compound & space group & method & result \\
\hline
PdBiTe & P213 & optB88-vdW & cell volume V (12 atoms) 318.7 Å³ \\
MgCd₃Se₄ & R3m, rhombohedral & DFT-PBEsol & cell volume V (hexagonal axes, 24 atoms) 665.0 Å³ \\
Cu3Au-type ScPt₃ & - & rVV10 & cell volume V (4 atoms) 66.20 Å³ \\
Eu2CN2Cl2 & C2/m & DFT (r2SCAN) & cell volume V (14 atoms) 285.1 Å³ \\
AcH2 & Fm-3m & MACE-MPA-0 (machine-learned potential) & cell volume V (Z = 4) 203.3 Å³ \\
AuCoS₂ & R-3m, rhombohedral & mBEEF & cell volume V (hexagonal axes) 201.4 Å³; number of atoms in the cell 12 \\
InGa₂AlSbP₃ & Pm, monoclinic & DFT (r2SCAN) & cell volume V 188.7 Å³; number of formula units Z 1 \\
Cs₂GaH₅ & I4mm, tetragonal & DFT (r2SCAN) & cell volume V 337.4 Å³; number of atoms in the cell 16 \\